DFT results

[r2SCAN] half-Heusler CuMgSb: B0 = 75 GPa
[HSE06] Ga₂CuRh (I4̄m2, No. 119): B0 = 158 GPa
[PBEsol] Ca₂BO₃F (R3̄c, No. 167): B0 = 56 GPa
[r2SCAN+rVV10] arsenic dioxide (P1̄, No. 2): B0 = 35 GPa
[r2SCAN+rVV10] La10Ga5Br4 (I4/mcm): B0 = 47 GPa
[r2SCAN] VPN3 (Amm2): B0 = 201 GPa
[r2SCAN] Co₂Fe₂Ge (R3̄m, No. 166): B0 = 200 GPa
[r2SCAN] Hf₂GeSi₃ (Amm2, No. 38): B0 = 132 GPa
[r2SCAN+rVV10] Cs₃GeSe₃ (C2/c, No. 15): B0 = 15 GPa
[r2SCAN] Al₄InAu₃La₂ (P4̄m2, No. 115): B0 = 96 GPa
[r2SCAN] ZrSc₂P₂ (P4/mbm, No. 127): B0 = 108 GPa
[CAM-B3LYP+SOC] Al4PAsSb2 (R3m): B0 = 69 GPa
[r2SCAN+rVV10] Rb12GaGe4NbS18 (Cm): B0 = 20 GPa
[vdW-DF-cx] zinc-blende InAs (F-43m): B0 = 54 GPa [experimental value: bulk modulus = 58 GPa (cubic)]
[r2SCAN] NiSrGeN (P4/nmm, No. 129): B0 = 104 GPa
[r2SCAN] Zn₂Sr₂Ba (P4/mbm, No. 127): B0 = 20 GPa
[r2SCAN+rVV10] spinel Sc₂CdS₄: B0 = 79 GPa
[r2SCAN] ZnRh₂Mg (Fm3̄m, No. 225): B0 = 160 GPa
[PBEsol] PdNi2ZnCd2 (I4mm): B0 = 146 GPa
[r2SCAN] Tm2MoO6 (C2/c): B0 = 139 GPa
[r2SCAN] Ni₆MgAs₄ (P6̄m2, No. 187): B0 = 152 GPa
[r2SCAN] Ca3AsN (Pnma): B0 = 65 GPa
[r2SCAN] InAg2Sn4 (C2/m): B0 = 56 GPa
[PET-OMat-S (machine-learned potential)] InAlPBi (P3m1): B0 = 41 GPa